* SrRh2Ge (Cmcm): r²SCAN single-crystal elastic constant C11 153 GPa, single-crystal elastic constant C12 79.6 GPa, single-crystal elastic constant C13 69.3 GPa, single-crystal elastic constant C22 178 GPa, single-crystal elastic constant C23 109 GPa, single-crystal elastic constant C33 177 GPa
* InAsS4 (I-4): r2SCAN and r2SCAN+rVV10 (remark: signs depend on the cell's orientation) electro-optical coefficient r41 6.66 pm/V, electro-optical coefficient r63 5.40 pm/V, electro-optical coefficient r51 4.16 pm/V, electro-optical coefficient r13 3.50 pm/V
* Mg4TeSe2S (P-4m2), at 300 K: r2SCAN+rVV10 frequency at which the normalised accumulated lattice thermal conductivity for 100 nm crystallites reaches 50% 64 1/cm, frequency at which the normalised accumulated lattice thermal conductivity for 100 nm crystallites reaches 90% 129 1/cm
* PrMn2Si2 (I4/mmm): r²SCAN single-crystal elastic constant C11 185 GPa, single-crystal elastic constant C12 38.9 GPa, single-crystal elastic constant C13 51.4 GPa, single-crystal elastic constant C33 158 GPa, single-crystal elastic constant C44 76.5 GPa, single-crystal elastic constant C66 65.5 GPa
* Mg5Pd4Al4 (I4/m): r²SCAN unscreened intraband plasma energy 4.42 eV, lowest bare plasma energy over all polarisations 3.74 eV, energy of the lowest-lying plasmon 13.95 eV, plasmonic figure of merit −ε′/ε″ at 633 nm 0.81, solar absorptance at zero transmittance 26 %, visible light transmission (VLT) through a 10 nm film 22 %
* Cs3V2Cl9 (P63/mmc): r2SCAN + SOC m_orb(V) for M ∥ c -0.019 μB, V orbital moment for magnetization along the a axis -0.036 μB
* h-BN (P63/mmc), interstitial H, in the growth that favours it most: r2SCAN+rVV10 with HSE06 band edges (remark: The perfect crystal gains by a distortion that a defect or a carrier set off in another calculation, so it is probably unstable at 0 K, and these numbers are for the undistorted form) E_f(q = +1, EF = E_VBM) -0.22 eV, E_f(q = 0, EF = E_VBM) 3.18 eV, E_f(q = -1, EF = E_VBM) 5.40 eV
* AgCd2AlO4 (I-42m), silver-on-cadmium antisite: r2SCAN with HSE06 band edges (remark: further charges may be stable) zero-phonon line (ZPL) for electron capture at q = 0 0.41 eV, relaxation energy E_rel (electron capture, initial charge 0) 0.59 eV, avg. phonon energy (e⁻ capture at q = 0) 49 meV, configuration-coordinate crossing-point barrier for electron capture by the 0 charge state 0.01 eV
* NaLiCa2Br6 (R3): PET-OMat-S (machine-learned potential) formation energy per atom -1.97 eV per atom
* scheelite-type CaMoO4, biaxially strained by -2% in the (001) plane: HSE06+BSE ground-state direct-exciton binding energy 1.329 eV, optical gap (lowest bright exciton) 3.888 eV, real part of the complex refractive index at 589 nm with excitonic effects 2.117 [observed: unstrained CaMoO4 (powellite, tetragonal, I41/a): refractive index 1.974 (at 589 nm)]
* Sc6FeCu5 (Immm): r²SCAN computed Eg 0.00 eV
* TlAgHgTe2 (C2/m): r2SCAN+rVV10 principal EFG component Vzz at the Tl site -2.60 ×10²¹ V/m², principal EFG component Vzz at the Ag site 16.1 ×10²¹ V/m², quadrupole asymmetry parameter for silver 0.18
* La2Zn7In (P-4m2): r²SCAN plasma energy ħω_p 4.6 eV, Fermi-surface rms of the electron group velocity 0.52 ×10⁶ m/s, logarithmic average phonon frequency ω_log 9.9 meV, Allen–Dynes root-mean-square phonon frequency ω2 12 meV, λ⟨(ħω)²⟩ 100 meV², phonon energy at which the cumulative electron-phonon coupling λ(ω) reaches half its total 10 meV
* ZnInGaO4 (R3m), niobium substitutional on zinc: r2SCAN with HSE06 band edges (remark: further charges may be stable) no-phonon line energy for hole trapping by the defect in charge state +2 2.37 eV, Franck–Condon relaxation energy on hole trapping by the +2 charge state 0.97 eV, ⟨ħω⟩ (h⁺ capture, initial q = +2) 72 meV, Huang–Rhys factor (lower bound) for hole capture in the +2 charge state 13.5
* Cs2Sn(IO3)6 (R-3): r²SCAN hole effective mass in the ab plane 8.6 mₑ, effective mass of holes in the c direction 11 mₑ
* amorphous Si88K12 oxide: r2SCAN+rVV10 (remark: a learned potential made the glass; the cells have voids) average Born effective charge of K 1.17 e, average Born effective charge of O -1.60 e, average Born effective charge of Si 3.14 e
* CoTi2O2(PO4)2 (P21/c): r2SCAN+U shifted to the HSE06 gap zero-frequency electronic refractive index 1.93, high-frequency dielectric constant 3.71, 589 nm refractive index 1.98, birefringence in the long-wavelength limit 0.196, birefringence at 589 nm 0.226, Abbe coefficient 24
* Ca3Pd2Pt (Cmmm): r²SCAN plasma frequency ωp 3.61 eV, Fermi velocity vF (rms) 6.05 ×10⁵ m/s, product of electrical resistivity ρ and carrier mean free path λ 24.8 ×10⁻¹⁶ Ω m², lowest plasma frequency ωp 3.58 eV, largest principal value of ωp 3.65 eV, resistivity scaling figure of merit ρλ for the best axis 22.6 ×10⁻¹⁶ Ω m²
* CsHg2InTe4 (I222): DD-r2SCANH computed smallest direct gap 2.419 eV
* CaLaSn2 (Amm2): r²SCAN a-axis plasma energy 3.5 eV, Drude plasma frequency along b 1.5 eV, plasma energy along the c axis 2.0 eV
* Fe2RuGa (P4/mmm): r²SCAN magnetization M 1.63 Bohr magnetons per atom
* MgAlO(PO4) (P21/c): HSE06 computed Eg 6.97 eV